According to r2SCAN, monoclinic Au₆Cu₂Mn (space group C2/m) has a zz component of the Mn electric-field-gradient tensor in its principal axis system of -1.97 ×10²¹ V/m², a Mn quadrupolar asymmetry parameter η_Q of 0.80, an abs(C_Q) for Mn of 15.7 MHz, a highest zero-field quadrupole resonance frequency of the Mn nuclei of 4.29 MHz, a zz component of the Cu electric-field-gradient tensor in its principal axis system of -0.80 ×10²¹ V/m² and a Cu quadrupolar asymmetry parameter η_Q of 0.58.
According to r2SCAN, orthorhombic AuCa₂Ni₂ (space group Immm) has a zz component of the Ca electric-field-gradient tensor in its principal axis system of -2.33 ×10²¹ V/m², a Ca quadrupolar asymmetry parameter η_Q of 0.57, an abs(C_Q) for Ca of 2.30 MHz, a highest zero-field quadrupole resonance frequency of the Ca nuclei of 0.475 MHz, a zz component of the Ni electric-field-gradient tensor in its principal axis system of 2.10 ×10²¹ V/m² and a Ni quadrupolar asymmetry parameter η_Q of 0.24.
At the r2SCAN level, CrCo6Al5 (space group Cmmm) shows a zz component of the Cr electric-field-gradient tensor in its principal axis system of -0.44 ×10²¹ V/m², a Cr quadrupolar asymmetry parameter η_Q of 0.76, an abs(C_Q) for Cr of 1.60 MHz and a highest zero-field quadrupole resonance frequency of the Cr nuclei of 0.876 MHz.
At the r2SCAN level, orthorhombic Ca₃In₉Zn₂ (space group Immm) shows a zz component of the Zn electric-field-gradient tensor in its principal axis system of 1.17 ×10²¹ V/m², a Zn quadrupolar asymmetry parameter η_Q of 0.29, an abs(C_Q) for Zn of 3.46 MHz and a highest zero-field quadrupole resonance frequency of the Zn nuclei of 1.02 MHz.